DFT (PBEsol) run on MoSi2-type AlAu₂ [I4/mmm] finished: unit cell volume (6 atoms) = 96.59 Å³, volume per atom = 16.10 Å³
DFT (r2SCAN) run on BaPt₂GaSi [P4/nmm] finished: unit cell volume (10 atoms) = 202.7 Å³
HSE12s run on ordered InP₀.₇₅Sb₀.₂₅ [Pmm2] finished: unit cell volume = 221.5 Å³, number of atoms in the cell = 8, volume per atom = 27.68 Å³
DFT (PBE) run on NaBiSe₂ [R3̄m] finished: unit cell volume (hexagonal axes) = 331.5 Å³, number of atoms in the cell = 12
DFT (r2SCAN) run on Nb₃As [P4₂/n] finished: unit cell volume (Z = 8) = 555.5 Å³
r2SCAN-L run on CuScSn [P6₃mc] finished: unit cell volume (6 atoms) = 115.6 Å³
hybrid DFT (HSE06) run on InSbTe2 [Cm] finished: unit cell volume (8 atoms) = 269.5 Å³
DFT (r2SCAN) run on Mo3WTi2C6 [P-3m1] finished: unit cell volume = 123.0 Å³, number of formula units Z = 1, volume per atom = 10.25 Å³
GFN1-xTB (tight binding) run on CSi₃ [P3m1] finished: unit cell volume (Z = 2) = 130.3 Å³
r2SCAN+rVV10 run on CsSbTeSe [Pm] finished: unit cell volume = 156.8 Å³, number of atoms in the cell = 4
TPSS run on ordered In₀.₇₅Al₀.₂₅N [Cm] finished: unit cell volume (16 atoms) = 231.7 Å³
DFT (r2SCAN) run on bcc potassium finished: unit cell volume (2 atoms) = 152.8 Å³
DFT (PBEsol) run on Cs₂LiSbCl₆ [I4/mmm] finished: unit cell volume = 562.3 Å³, number of formula units Z = 2
DFT (PBEsol) run on Cs2Li3Br5 [C2/m] finished: unit cell volume = 603.7 Å³, number of atoms in the cell = 20
DFT (r2SCAN) run on Ag7SeF5 [Cmcm] finished: unit cell volume = 793.5 Å³, number of atoms in the cell = 52
DFT (r2SCAN) run on Zn₂SnGeN₄ [Pmn2₁] finished: unit cell volume = 198.0 Å³, number of formula units Z = 2
MEAM (force field) run on rock-salt titanium carbide finished: unit cell volume = 86.35 Å³, number of atoms in the cell = 8, volume per atom = 10.79 Å³
DFT (r2SCAN) run on LuNi₅ [P6/mmm] finished: unit cell volume = 77.70 Å³, number of formula units Z = 1
DFT (r2SCAN) run on HfNbNi₂ [Pm] finished: unit cell volume = 762.3 Å³, number of atoms in the cell = 52
DFT (r2SCAN) run on Ca2Mg2ThGe3O12 [Ibca] finished: unit cell volume = 1974 Å³, number of atoms in the cell = 160, volume per atom = 12.34 Å³
PET-OMAD-S (machine-learned potential) run on TiRh₄Al₅ [P4/mmm] finished: unit cell volume = 137.0 Å³, number of formula units Z = 1
r2SCANh run on Ba₅Nb₂O₉(O₂) [Cm] finished: unit cell volume = 569.5 Å³, number of formula units Z = 2
DFT (r2SCAN) run on ZrOsB [Pmma] finished: unit cell volume (Z = 6) = 241.0 Å³
DFT (PBE) run on Ta₆Co₇ μ phase finished: unit cell volume (hexagonal axes) = 535.1 Å³, number of formula units Z = 3, volume per atom = 13.72 Å³
r2SCANh run on LiMg₅Nb₅O₁₇(SO₄) [P1] finished: unit cell volume (33 atoms) = 417.1 Å³
DFT (PBEsol) run on V₃Fe₂Ge₃B [P6₃/mcm] finished: unit cell volume = 213.1 Å³, number of atoms in the cell = 18, volume per atom = 11.84 Å³
DFT (r2SCAN) run on RuNiMgGa [F4̄3m] finished: unit cell volume (16 atoms) = 211.6 Å³
DFT (r2SCAN) run on Li₁₄Cr₂N₈H [P3̄] finished: unit cell volume = 238.2 Å³, number of formula units Z = 1, volume per atom = 9.530 Å³
r2SCAN+rVV10 run on Fe₂SiO₃Se [Pbcm] finished: unit cell volume (Z = 4) = 376.3 Å³
B1WC run on Ca₂CdSeO₆ [R3̄] finished: unit cell volume (hexagonal axes, Z = 3) = 355.5 Å³
DFT (PBEsol) run on SrPd₂P₂ [Fmmm] finished: unit cell volume (Z = 4) = 343.3 Å³
DFT (r2SCAN) run on Ta₄Co₂C [Fd3̄m] finished: unit cell volume (Z = 16) = 1569 Å³